DFT results

r²SCAN+U predicts that spinel MnGa2O4 has a volume of the unit cell of 604.2 Å³ and a number of formula units Z of 8.

r²SCAN+rVV10 predicts that Hg2SO4 in P2/c has a cell volume (14 atoms) of 229.3 Å³.

PET-MAD-S 1.6 (machine-learned potential) gives sodium scandium hafnium oxide (NaScHf2O6) in Pmm2, orthorhombic a unit-cell volume of 136.1 Å³ and a number of atoms in the cell of 10.

r²SCAN+rVV10 predicts that intermetallic Cs3Sn3Bi in R3m, rhombohedral has a cell volume (hexagonal axes) of 1019 Å³ and a number of atoms in the cell of 21.

EAM (force field) predicts that Ag in Fm-3m, cubic has a unit cell volume (4 atoms) of 68.40 Å³.

r2SCAN meta-GGA gives scandium germanide (Sc5Ge2) in C2/c, monoclinic a cell volume V (Z = 4) of 609.6 Å³ and a volume per atom of 21.77 Å³.

r²SCAN+rVV10 gives lithium ruthenium hydride (Li2RuH8) in P1, triclinic a volume of the unit cell (Z = 1) of 87.23 Å³ and a volume per atom of 7.930 Å³.

DFT (PBE) gives intermetallic MoRu3 in P-6m2, hexagonal a cell volume (4 atoms) of 56.97 Å³.

MACE-MPA-0 (machine-learned potential) gives mattagamite (CoTe2) a volume of the conventional unit cell of 130.5 Å³ and a number of formula units Z of 2.

r2SCAN meta-GGA gives scandium indium aluminum nitride (Sc3InAl2N6) in Amm2, orthorhombic a volume of the unit cell (24 atoms) of 257.3 Å³ and a volume per atom of 10.72 Å³.

PET-MAD-S 1.6 (machine-learned potential) predicts that scandium indium nitride (ScInN2) in Pmmm, orthorhombic has a unit cell volume of 143.0 Å³, a number of formula units Z of 3 and a volume per atom of 11.92 Å³.

DFT (PBE) gives Pb2ZnS2Te in I4mm, tetragonal a unit-cell volume (Z = 2) of 349.1 Å³ and a volume per atom of 29.09 Å³.

DFT (PBEsol) gives cesium thorium iodide (Cs2ThI6) in Fm-3m, cubic a unit cell volume (36 atoms) of 1682 Å³.

PET-MAD-S 1.6 (machine-learned potential) predicts that W2Mo2GeSi7 in P4mm, tetragonal has a conventional cell volume (12 atoms) of 162.2 Å³.

HSE06 hybrid DFT predicts that intermetallic Nb2TaMo in Fm-3m, cubic has a unit cell volume of 274.2 Å³, a number of atoms in the cell of 16 and a volume per atom of 17.14 Å³.

MACE-MPA-0 (machine-learned potential) predicts that MgIn5O8 in F-43m has a unit-cell volume of 775.8 Å³ and a number of atoms in the cell of 56.

r2SCAN meta-GGA gives magnesium copper gold antimonide (Mg2CuAuSb2) in Pm, monoclinic a cell volume V (24 atoms) of 509.5 Å³.

DFT (PBEsol) gives zinc-blende SiGe in F-43m a conventional cell volume of 169.9 Å³ and a number of formula units Z of 4.

r2SCAN meta-GGA predicts that V3MoAl in P-1 has a unit cell volume (Z = 4) of 281.8 Å³ and a volume per atom of 14.09 Å³.

PBE+U predicts that lutetium vanadium chromium oxide (LuV4Cr3O12) in C2/m, monoclinic has a conventional cell volume (40 atoms) of 423.2 Å³ and a volume per atom of 10.58 Å³.

r2SCAN meta-GGA gives L21 ScCo2Ge a cell volume V (Z = 4) of 210.6 Å³.

DFT (PBEsol) predicts that chalcopyrite CuGaSe2 has a unit cell volume (16 atoms) of 344.5 Å³.

r²SCAN+rVV10 gives lanthanum bismuth selenide (La3BiSe3) in R3c, rhombohedral a unit cell volume (hexagonal axes) of 1195 Å³ and a number of atoms in the cell of 42.

BLYP gives strontium rhodium phosphide (SrRh4P3) in P4/mmm, tetragonal a unit-cell volume of 144.4 Å³, a number of formula units Z of 1 and a volume per atom of 18.05 Å³.